Computed values

DFT (PBEsol) gives NiBi2 (No. 12) a unit cell volume (12 atoms) of 276.7 Å³.

DFT (LDA) gives O3-NaScO2 a unit cell volume (hexagonal axes) of 133.7 Å³ and a number of atoms in the cell of 12.

DFT (r2SCAN) gives Ni5Ge3 (C2/c) a unit cell volume (32 atoms) of 387.5 Å³ and a volume per atom of 12.11 Å³.

r2SCAN+rVV10 gives Ac4Bi3Po (No. 139) a unit cell volume of 643.0 Å³ and a number of formula units Z of 2.

DFT (r2SCAN) predicts that Cr7Ge (No. 200) has a unit cell volume of 105.8 Å³ and a number of formula units Z of 1.

MACE-MPA-0 (machine-learned potential) predicts that tetragonal perovskite lead titanate has a unit cell volume (Z = 1) of 72.18 Å³.

MS1 predicts that In4N2PBi (No. 156) has a unit cell volume (8 atoms) of 178.9 Å³.

optB86b-vdW predicts that BaZrN2 (No. 122) has a unit cell volume (16 atoms) of 306.0 Å³.

r2SCAN+U predicts that Fe5SiO8 (No. 160) has a unit cell volume (hexagonal axes) of 436.0 Å³, a number of formula units Z of 3 and a volume per atom of 10.38 Å³.

DFT (PBEsol) gives Zn3Se2Te (Imm2) a unit cell volume of 289.3 Å³, a number of formula units Z of 2 and a volume per atom of 24.11 Å³.

DFT (PBE) predicts that CrVOF5 (P21) has a unit cell volume (16 atoms) of 207.0 Å³.

EAM (force field) predicts that NiAg3 (No. 25) has a unit cell volume of 63.68 Å³, a number of formula units Z of 1 and a volume per atom of 15.92 Å³.

DFT (PBE) predicts that stannite copper manganese tin sulfide has a unit cell volume of 330.9 Å³ and a number of formula units Z of 2.

r2SCAN+rVV10 predicts that CaAu2AgZn2 (P-3m1) has a unit cell volume (6 atoms) of 112.2 Å³.

DFT (PBE) gives Cs2TiCl6 (cesium hexachlorotitanate) (No. 225) a unit cell volume (Z = 4) of 1203 Å³.

r2SCANh gives CdHgMg4S6 (No. 156) a unit cell volume of 282.4 Å³ and a number of formula units Z of 1.

DFT (LDA) gives Ga3Al2As2Sb3 (No. 160) a unit cell volume (hexagonal axes, 30 atoms) of 769.3 Å³.

r2SCAN+U predicts that clinopyroxene SrMnGe2O6 has a unit cell volume (Z = 4) of 523.6 Å³.

DFT (r2SCAN) predicts that Th4CuAl7 (No. 166) has a unit cell volume (hexagonal axes) of 762.5 Å³ and a number of atoms in the cell of 36.

DFT (r2SCAN) predicts that Ni2BeSi2 (No. 123) has a unit cell volume (5 atoms) of 56.05 Å³.

DFT (PBEsol) gives W2PtAl3 (No. 166) a unit cell volume (hexagonal axes, Z = 3) of 261.4 Å³ and a volume per atom of 14.52 Å³.

BEEF-vdW gives Cs2ThI2Br4 (I4/mmm) a unit cell volume (Z = 2) of 853.1 Å³.

r2SCAN+rVV10 predicts that CdI2-type SiS2 (P-3m1) has a unit cell volume of 54.96 Å³, a number of atoms in the cell of 3 and a volume per atom of 18.32 Å³.

DFT (PBEsol) gives SiSe2 (silicon diselenide) (No. 122) a unit cell volume (12 atoms) of 305.9 Å³.

DFT (r2SCAN) gives TiPtIn (No. 194) a unit cell volume (6 atoms) of 104.3 Å³ and a volume per atom of 17.38 Å³.

DFT (PBEsol) gives cubic tin telluride a unit cell volume (Z = 4) of 248.2 Å³.

DFT (r2SCAN) gives Hf5Ta2C6O2 (No. 164) a unit cell volume (Z = 1) of 187.3 Å³.

DFT (PBEsol) gives MnZnF4 (No. 30) (remark: not the ground state) a unit cell volume (12 atoms) of 144.7 Å³.

DFT (r2SCAN) gives Mn3Pt5 (Im-3m) a unit cell volume (Z = 4) of 477.1 Å³.

rVV10 gives MgGeF4 (P1) a unit cell volume of 167.9 Å³ and a number of atoms in the cell of 12.

SevenNet-0 (machine-learned potential) gives A15 Mo3Ge a unit cell volume of 122.6 Å³, a number of atoms in the cell of 8 and a volume per atom of 15.32 Å³.

WC predicts that GaB3Sb4 (P-43m) has a unit cell volume (Z = 1) of 161.8 Å³.